DFT results

Calculations on cubic TaRuNiAl (space group F-43m, cubic) with HISS (remark: doubtful: the average over energy may be far from the value at the Fermi level itself, and can even change the other way) yield a density of electronic states g(E) within roughly 0.2 eV on either side of the Fermi level of 0.532 states/eV per atom. Calculations on the In0.0625Al0.0625Ga0.875Sb/AlSb interface, pseudomorphic on GaSb(001) with HSE06 with spin–orbit coupling yield a conduction band offset (AlSb relative to In0.0625Al0.0625Ga0.875Sb) of 0.434 eV, a valence band offset (In0.0625Al0.0625Ga0.875Sb relative to AlSb) of 0.439 eV, a calculated band gap of In0.0625Al0.0625Ga0.875Sb of 0.583 eV and a calculated band gap of AlSb of 1.46 eV. With a dielectric-dependent hybrid with spin–orbit coupling, we obtain for PbSnO3/PbHfO3 on LaInO3(001) (remark: this method failed a lab check: barrier for electrons) a conduction band offset (PbHfO3 relative to PbSnO3) of 0.634 eV. Calculations on cubic Fr2NaAlF6 (space group Fm-3m, cubic) with HSE06 yield a formation enthalpy of -3.21 eV per atom. With PET-MAD-S 1.6 (machine-learned potential), we obtain for tetragonal yttrium dicarbide (sheared by +3.6% between the [100] and [001] axes) an elastic strain energy of 0.632 meV per atom and a shear stress of 0.454 GPa. Calculations on orthorhombic Sr4BiAsN (space group Cmcm, orthorhombic) with r2SCAN+rVV10 yield an average Bader charge of Sr of 1.39 e, an average Bader charge of Bi of -1.84 e, an average Bader charge of As of -1.95 e and an average Bader charge of N of -1.75 e. With r2SCAN+U+rVV10 shifted to the HSE06 gap, we obtain for monoclinic MnH2Cl6 (space group C2/c, monoclinic) an index of refraction at 589 nm approximately perpendicular to the bc-plane of 2.20, a refractive index at 589 nm for light polarized along b of 2.53 and a refractive index at 4° from [001] at a wavelength of 589 nm of 2.63. With PBE+D3, we obtain for half-Heusler TiPtSn a formation enthalpy of -0.79 eV per atom.